Simulation summary

* KTl2YCl6 in P21/c: r2SCAN+rVV10 Y-site Vzz 0.52 ×10²¹ V/m², EFG asymmetry (Y) 0.10
* Y2Sc6O in I4/mmm: r2SCAN Y-site Vzz 0.13 ×10²¹ V/m², EFG asymmetry (Y) 0.00, O-site Vzz 0.91 ×10²¹ V/m², EFG asymmetry (O) 0.00, magnitude of CQ(O) 0.566 MHz, maximum oxygen nuclear quadrupole resonance (NQR) frequency 0.170 MHz
* ZrBeSi in P63/mmc: r2SCAN Zr-site Vzz -0.70 ×10²¹ V/m², EFG asymmetry (Zr) 0.00, magnitude of CQ(Zr) 2.99 MHz, maximum zirconium nuclear quadrupole resonance (NQR) frequency 0.898 MHz, Be-site Vzz -0.01 ×10²¹ V/m², Si-site Vzz 0.64 ×10²¹ V/m²
* ThV2Al20 in Fd-3m: r2SCAN Th-site Vzz 0.00 ×10²¹ V/m², V-site Vzz -2.20 ×10²¹ V/m², EFG asymmetry (V) 0.00, magnitude of CQ(V) 2.77 MHz, maximum vanadium nuclear quadrupole resonance (NQR) frequency 0.594 MHz
* Ag2CrF6 in P-1: r2SCAN+U Ag-site Vzz 8.59 ×10²¹ V/m², EFG asymmetry (Ag) 0.28, Cr-site Vzz 7.38 ×10²¹ V/m², EFG asymmetry (Cr) 0.65, magnitude of CQ(Cr) 26.8 MHz, maximum chromium nuclear quadrupole resonance (NQR) frequency 14.3 MHz
* YPtGeSi in Cmcm: r2SCAN Y-site Vzz 3.01 ×10²¹ V/m², EFG asymmetry (Y) 0.10, Ge-site Vzz 8.78 ×10²¹ V/m², EFG asymmetry (Ge) 0.50, magnitude of CQ(Ge) 41.6 MHz, maximum germanium nuclear quadrupole resonance (NQR) frequency 6.80 MHz
* La2NiAs2 in P63/mmc: r2SCAN La-site Vzz -2.13 ×10²¹ V/m², EFG asymmetry (La) 0.00, magnitude of CQ(La) 10.6 MHz, maximum lanthanum nuclear quadrupole resonance (NQR) frequency 2.27 MHz, Ni-site Vzz 5.96 ×10²¹ V/m², EFG asymmetry (Ni) 0.00
* Ti4Nb2Ge3N3 in C2/c: r2SCAN Nb-site Vzz -1.64 ×10²¹ V/m², EFG asymmetry (Nb) 0.68, magnitude of CQ(Nb) 12.7 MHz, maximum niobium nuclear quadrupole resonance (NQR) frequency 2.03 MHz
* Y3AuGa3Ge2 in P-62m: r2SCAN Y-site Vzz 1.76 ×10²¹ V/m², EFG asymmetry (Y) 0.81, Ga-site Vzz -4.07 ×10²¹ V/m², EFG asymmetry (Ga) 0.33, magnitude of CQ(Ga) 16.8 MHz, maximum gallium nuclear quadrupole resonance (NQR) frequency 8.57 MHz
* Ti3Co2Ag in P4/mmm: r2SCAN Co-site Vzz 0.40 ×10²¹ V/m², EFG asymmetry (Co) 0.00, magnitude of CQ(Co) 4.02 MHz, maximum cobalt nuclear quadrupole resonance (NQR) frequency 0.862 MHz, Ag-site Vzz -3.03 ×10²¹ V/m², EFG asymmetry (Ag) 0.00
* Li2AgPaCl8 in P-1: r2SCAN+rVV10 Pa-site Vzz 10.2 ×10²¹ V/m², EFG asymmetry (Pa) 0.70
* Sr2AuZn4Si3 in P-4m2: r2SCAN Sr-site Vzz -2.44 ×10²¹ V/m², EFG asymmetry (Sr) 0.70, magnitude of CQ(Sr) 18.0 MHz, maximum strontium nuclear quadrupole resonance (NQR) frequency 2.87 MHz